First-principles data

monoclinic Ge2ICl7 (space group Cm) by rev-vdW-DF2 => volume of the unit cell 632.6 Å³, number of formula units Z 2
hexagonal LaZnSn (space group P63mc) by r2SCAN => volume of the unit cell (6 atoms) 158.6 Å³
rhombohedral TlBi (space group R-3m) by r2SCAN => volume of the unit cell (hexagonal axes, Z = 3) 190.6 Å³
monoclinic C2H3O2Cl (space group P21) by r2SCAN+D4 => volume of the unit cell 209.1 Å³, number of formula units Z 2
PbSnS2 (space group P4/mmm) by revTPSS => volume of the unit cell (4 atoms) 102.0 Å³
hexagonal NaBaCd4 (space group P63mc) by r2SCAN => volume of the unit cell 329.0 Å³, number of formula units Z 2, volume per atom 27.42 Å³
LuMnAl (space group P4122) by r2SCAN => volume of the unit cell 224.4 Å³, number of formula units Z 4
trigonal ferric phosphate by r2SCAN+U => volume of the unit cell (18 atoms) 248.9 Å³
tetragonal PtZn3 (space group I4/mmm) by PET-OMAD-S (machine-learned potential) => volume of the unit cell 109.6 Å³, number of formula units Z 2, volume per atom 13.70 Å³
hexagonal Ni6GaGe (space group P-6m2) by r2SCAN+rVV10 => volume of the unit cell 87.36 Å³, number of formula units Z 1, volume per atom 10.92 Å³
hexagonal Sr3CrN3 (space group P63/m) by vdW-DF-cx => volume of the unit cell (Z = 2) 266.6 Å³
trigonal Na8Zr18N27 (space group P-3m1) by r2SCAN => volume of the unit cell (Z = 1) 701.2 Å³, volume per atom 13.23 Å³